Task: estimate the HSE06 result for KNaTi2O5 [Cmme].
Answer: calculated band gap 4.8 eV

Task: estimate the AMSET (r²SCAN's bands fitted to HSE06's, with spin-orbit coupling) result for Be₄WO₇ [No. 216].
Answer: mobility of holes at 300 K by AMSET 14 cm²/(V s), Seebeck coefficient with 10¹⁹ holes per cm³ at 300 K by AMSET 490 μV/K, conductivity with 10¹⁹ holes per cm³ at 300 K by AMSET 17 S/cm, mobility of holes at 300 K by AMSET along the second-best axis 14 cm²/(V s), mobility with 10¹⁹ holes per cm³ at 300 K by AMSET 10 cm²/(V s) and share of polar phonons in the pure crystal's scattering of holes at 300 K 92 %